Calculated properties

Ra2LaNbO6 (C2/m); r2SCAN shifted to the HSE06 gap; onset of direct absorption at 1 per μm: 4.71 eV; calculated onset above band gap: 0.24 eV; onset of direct absorption at 10 per μm: 5.34 eV; direct absorption at 589 nm: 0.00 per μm; efficiency of an ideal solar cell 0.5 μm thick by direct absorption: 0.0 %
antiperovskite Ca3OSn (#221), (110) slab, half a layer of Ca termination above CaSnO, from the bulk band edges; r2SCAN meta-GGA (remark: The ionisation energy lies outside the usual range, so it may be wrong); surface electron affinity: 1.61 eV
tetragonal ErGe2Ni2 (#139); r2SCAN meta-GGA; permittivity at 633 nm (ε2): 9.9
orthorhombic Ni4Zn3Zr (#51); r2SCAN meta-GGA; colour CIELAB (L*): 78; colour CIELAB (a*): -1; colour CIELAB (b*): 3; colour CIELAB (C*): 3
orthorhombic AlP3Sr3 (#62); r2SCAN+rVV10; hole mass (along b): 0.37 m_e; hole mass (along c): 2.0 m_e; hole mass (along a): 3.5 m_e
tetragonal AlCaMgZn2 (#119), biaxially strained by -0.75% in the (001) plane; GGA-PBEsol; lowest optical phonon at the zone centre (negative if imaginary): 106.5 cm⁻¹
monoclinic FeRbTe2 (#15); optB86b-vdW+U; calculated band gap: 0.59 eV
tetragonal NiPd4Sb3Sr2 (#115); r2SCAN meta-GGA; density: 7.72 g/cm³
rhombohedral N2SrZr (#166); r2SCAN meta-GGA; lattice thermal conductivity along a at 300 K by the Boltzmann equation in r2SCAN: 4.86 W/(m K); lattice thermal conductivity along b at 300 K by the Boltzmann equation in r2SCAN: 4.86 W/(m K); lattice thermal conductivity along c at 300 K by the Boltzmann equation in r2SCAN: 3.63 W/(m K); free path beyond which half of the heat is carried at 300 K by the Boltzmann equation in r2SCAN: 5.1 nm; mean lattice thermal conductivity with one isotope of each element at 300 K by the Boltzmann equation in r2SCAN: 4.47 W/(m K); share of the heat-carrying phonons' scattering that is by four-phonon collisions at 300 K by the Boltzmann equation in r2SCAN: 24.0 %
Os (0001)/TaC (001) stack; r2SCAN+rVV10; work of separation: 3.82 J/m²; work of adhesion (at most twice the metal's surface energy): 3.82 J/m²; contact angle: 87 degrees; spacing: 2.12 Å
monoclinic AgGa4InTe8 (#5); r2SCAN+rVV10 shifted to the HSE06 gap; calculated onset above band gap: 0.71 eV; onset of direct absorption at 10 per μm: 2.19 eV; direct absorption at 589 nm: 6.5 per μm; efficiency of an ideal solar cell 0.5 μm thick by direct absorption: 18.9 %
tetragonal CoSiSr (#129); r2SCAN meta-GGA; density: 4.23 g/cm³; energy above competing phases: -16 meV/atom; cohesive energy: 4.15 eV/atom; states at Fermi level: 0.48 per eV per atom
tetragonal Br4Cl2Rb2Tc (#139); r2SCAN+rVV10; field gradient Vzz (Rb): -0.44 ×10²¹ V/m²; field gradient's asymmetry (Rb): 0.03; quadrupole coupling size (Rb): 1.41 MHz; highest NQR line (Rb): 0.704 MHz; field gradient Vzz (Tc): -3.05 ×10²¹ V/m²; field gradient's asymmetry (Tc): 0.01
hexagonal MoN2Zn (#186), biaxially strained by +3% in the (10-10) plane; r2SCAN meta-GGA; volume: 11.0 Å³ per atom
YCd3P3 (P63/mmc); r2SCAN meta-GGA; calculated least direct gap: 1.19 eV
triclinic C32H26N2O4 (#2); DSH; calculated smallest direct gap: 1.941 eV